First-principles data

RbPuO3(SeO3) in P1; r²SCAN; DOS effective mass m_d* of the conduction band 18 m₀; effective density of states at the conduction band edge at 300 K 1.9e+21 per cm³; separation between the lowest conduction band and the next one of the same spin 0.03 eV; energy distance to the bottom of the conduction band of opposite spin 0.10 eV; hole effective mass m_p* 5.7 m₀; density of states effective mass of holes 5.0 m₀
TeSO4 in Ima2, holes; HSE06 + spin-orbit coupling; S (300 K, doping 1e+18 cm⁻³) 722 μV K⁻¹; S (300 K, doping 1e+19 cm⁻³) 524 μV K⁻¹; S (300 K, doping 1e+20 cm⁻³) 327 μV K⁻¹; S (300 K, doping 1e+21 cm⁻³) 135 μV K⁻¹
Bi5InCa2 in I4/mmm; HSE; bulk modulus B_0 46 GPa
Ti5Sn2 in C2/m; r²SCAN; Ti 3d partial density of states at the Fermi level per eV per Ti atom 0.90; Sn 5s partial density of states at the Fermi level per eV per Sn atom 0.013; Sn 5p partial density of states at the Fermi level per eV per Sn atom 0.13
LaScPd4 in Cmcm; r²SCAN; real part of the dielectric function at 633 nm 9.7; imaginary part of the dielectric function at 633 nm 22
β-Sr2SiO4 in P21/c, F(O), site 4e at 0.29 0.0 0.57, in the growth that favours it most; r²SCAN with HSE06 band edges; formation energy (charge +1, Fermi level at VBM) -2.94 eV; formation energy (charge -1, Fermi level at VBM) 7.42 eV
SrAg3 in Pnma; r²SCAN; density ρ 7.25 g/cm³; energy relative to competing phases 30 meV per atom; cohesive energy E_c 2.80 eV per atom; N(E_F) 0.32 per eV per atom
RbAuS2O8 in P-1; r²SCAN; distance to the convex hull 0.0 meV per atom; cohesive energy E_c 4.06 eV per atom; density ρ 4.43 g/cm³; formation energy E_f calculated with spin–orbit coupling (SOC) -1.337 eV per atom
Au4Mg3Y2 in P-3m1; r²SCAN; DOS at E_F 0.52 per eV per atom
FeMnO3 in P21; r²SCAN+U; bulk modulus B_0 160 GPa
NaRhS2 in P-3m1, (0001) surface; r²SCAN; surface energy 0.73 J/m²
UBa2Tl3Se6 in C2/m; r²SCAN+rVV10; Tl 6s orbital occupancy per atom 1.9; occupied Tl 6s band center relative to the valence band maximum -4.12 eV; Tl 6p orbital occupancy per atom 1.0; Ba 5p orbital occupancy per atom 6.0; occupied Ba 5p band center relative to the valence band maximum -12.40 eV; U 6d orbital occupancy per atom 2.7